Computed values

AsMn2SbO6 (space group R3m) was studied in MACE-MPA-0 (machine-learned potential), where its unit cell volume (hexagonal axes) equals 404.4 Å³ and its number of atoms in the cell equals 30. Within r²SCAN+rVV10, Bi$_2$Ba$_2$O$_5$ (space group #31) is found to have a unit cell volume of 318.4 Å³, a number of formula units Z of 2 and a volume per atom of 17.69 Å³. Al$_4$NiY$_2$Ge$_2$ (space group #139) was studied in PET-OMat-S (machine-learned potential), where its unit cell volume (Z = 2) equals 334.1 Å³ and its volume per atom equals 18.56 Å³. Within r²SCAN, V4CrRu6Te (space group I4/mmm) is found to have a unit cell volume of 751.2 Å³ and a number of atoms in the cell of 48. InTi$_2$C MAX phase was studied in SCAN, where its unit cell volume equals 118.9 Å³ and its number of atoms in the cell equals 8. Sr4SeTe2S (space group Cmmm) was studied in LDA+SOC, where its unit cell volume (16 atoms) equals 498.6 Å³. Within r²SCAN, LiBC$_3$ (space group #51) is found to have a unit cell volume of 86.20 Å³ and a number of atoms in the cell of 10. SnLi$_2$S$_3$ (space group #15) was studied in HSE06+D3, where its unit cell volume equals 809.8 Å³ and its number of atoms in the cell equals 48. Within r²SCAN, Sn$_2$Pt (space group #140) is found to have a unit cell volume of 254.3 Å³, a number of atoms in the cell of 12 and a volume per atom of 21.19 Å³. Co$_2$YB$_2$C (space group #139) was studied in r²SCAN, where its unit cell volume (12 atoms) equals 128.8 Å³. SiAs$_5$ (space group #10) was studied in r²SCAN+rVV10, where its unit cell volume (72 atoms) equals 1762 Å³. Al$_5$ScN$_6$ (space group #157) was studied in r²SCAN, where its unit cell volume equals 131.7 Å³ and its number of formula units Z equals 1. Within PET-OMat-S (machine-learned potential), Sb$_2$RuAlO$_6$ (space group #12) is found to have a unit cell volume (20 atoms) of 243.2 Å³ and a volume per atom of 12.16 Å³. SnO$_2$ (tin(IV) oxide) (space group #198) was studied in GGA-PBEsol, where its unit cell volume (24 atoms) equals 514.2 Å³ and its volume per atom equals 21.43 Å³. Zr$_3$TiSSe$_7$ (space group #156) was studied in HSE06+D3, where its unit cell volume (12 atoms) equals 296.2 Å³. PbMgS$_2$ (space group #59) was studied in PET-OMAD-S (machine-learned potential), where its unit cell volume equals 173.7 Å³ and its number of formula units Z equals 2. PdAgKBr$_4$ (space group #47) was studied in DFT-LDA, where its unit cell volume (7 atoms) equals 187.2 Å³. Ta$_2$ZrHfSi$_2$ (space group #8) was studied in HSE, where its unit cell volume equals 207.8 Å³ and its number of formula units Z equals 2. Al (space group Fm-3m) was studied in GGA-PBE, where its unit cell volume equals 65.75 Å³ and its number of atoms in the cell equals 4. Within HSEsol, SnTa$_3$ (space group #223) is found to have a unit cell volume of 145.1 Å³ and a number of formula units Z of 2. AuCo$_8$Li$_7$C$_{32}$O$_{32}$ (space group #160) was studied in r²SCAN, where its unit cell volume (hexagonal axes) equals 4130 Å³ and its number of formula units Z equals 3. GeSiO$_4$ (space group #47) was studied in MACE-MPA-0 (machine-learned potential), where its unit cell volume equals 106.5 Å³ and its number of formula units Z equals 2. Within MACE-MPA-0+D3(BJ) (machine-learned potential), LiO$_2$Cl (space group #63) is found to have a unit cell volume (16 atoms) of 218.2 Å³. Within DFT-LDA, NbBiPb$_2$O$_6$ (space group #12) is found to have a unit cell volume (20 atoms) of 293.4 Å³. CaSi$_7$N$_{10}$ (space group #7) was studied in r²SCAN+rVV10, where its unit cell volume equals 423.4 Å³ and its number of formula units Z equals 2. Ag$_2$Mn$_2$AsS$_6$ (space group #5) was studied in r²SCAN (remark: doubtful), where its unit cell volume (22 atoms) equals 418.3 Å³. Ba3ZrHf2O9 (space group P4/mmm) was studied in MACE-MPA-0 (machine-learned potential), where its unit cell volume equals 225.8 Å³ and its number of formula units Z equals 1. Within PBE+U, MgMnO$_4$H$_2$ (space group #43) is found to have a unit cell volume of 517.1 Å³ and a number of atoms in the cell of 64. Sc2TiPtN (space group P4/mmm) was studied in r²SCAN, where its unit cell volume equals 77.30 Å³ and its number of atoms in the cell equals 5. InGaAsSb (space group Pmm2) was studied in DFT-LDA, where its unit cell volume equals 112.0 Å³, its number of atoms in the cell equals 4 and its volume per atom equals 28.00 Å³. Within r²SCAN+D3(BJ), Sb$_2$InSn (space group #123) is found to have a unit cell volume of 111.8 Å³ and a number of atoms in the cell of 4. Within HISS, V4AlMo3 (space group Fmmm) is found to have a unit cell volume of 449.1 Å³ and a number of atoms in the cell of 32.